r2SCAN gives BaZn2GaAl (space group I4mm) a field gradient Vzz (Ba) of 3.70 ×10²¹ V/m², a field gradient's asymmetry (Ba) of 0.00, a quadrupole coupling size (Ba) of 21.1 MHz, a highest NQR line (Ba) of 10.6 MHz, a field gradient Vzz (Zn) of -2.13 ×10²¹ V/m² and a field gradient's asymmetry (Zn) of 0.01.

r2SCAN predicts that Ba2InAl (space group Imm2) has a field gradient Vzz (In) of -8.15 ×10²¹ V/m², a field gradient's asymmetry (In) of 0.11, a quadrupole coupling size (In) of 152 MHz, a highest NQR line (In) of 25.3 MHz, a field gradient Vzz (Al) of -1.44 ×10²¹ V/m² and a field gradient's asymmetry (Al) of 0.15.

HSE06 with spin–orbit coupling gives electron transport in C5H6BiCl4N (space group Cc) a Seebeck coefficient at 300 K (doping 1e+18 per cm³) of -590 μV/K, a Seebeck coefficient at 300 K (doping 1e+19 per cm³) of -394 μV/K, a Seebeck coefficient at 300 K (doping 1e+20 per cm³) of -210 μV/K and a Seebeck coefficient at 300 K (doping 1e+21 per cm³) of -67 μV/K.

r2SCAN gives the Mg-In compound MgIn (space group Pmma) an interband ε2 (0.5 eV) of 132, an interband ε2 (0.75 eV) of 79, an interband ε2 (1 eV) of 42, an interband ε2 (1.25 eV) of 20, an interband ε2 (1.5 eV) of 21 and an interband ε2 (2 eV) of 22.

r2SCAN predicts that lanthanum iridium germanide (La4Ir3Ge) (space group Pmm2) (at a pressure of 1.5 GPa) has a lattice constant a of 4.174 Å, a lattice constant b of 4.336 Å, a lattice constant c of 10.76 Å, a density of 10.27 g/cm³, a mean distance to the nearest neighbour of 2.837 Å and a shortest distance from Ge to its first shell of neighbours of 2.592 Å.

r2SCAN gives Rb3Y(BO3)2 (space group P-3m1) an electron mass (in the ab plane) of 0.68 m_e and an electron mass (along c) of 0.42 m_e.

r2SCAN predicts that Ag2Pb2S3 (space group C2/m) (on the lattice of Na2Pb2S3) has a lowest optical phonon at the zone centre (negative if imaginary) of -68.23 cm⁻¹.

r2SCAN with spin–orbit coupling gives valence-band holes in calcium aluminum oxide (Ca2Al2O5) (space group Fmmm) a Seebeck coefficient at 900 K (doping 1e+18 per cm³) of 688 μV/K, a Seebeck coefficient at 900 K (doping 1e+19 per cm³) of 490 μV/K, a Seebeck coefficient at 900 K (doping 1e+20 per cm³) of 292 μV/K and a Seebeck coefficient at 900 K (doping 1e+21 per cm³) of 105 μV/K.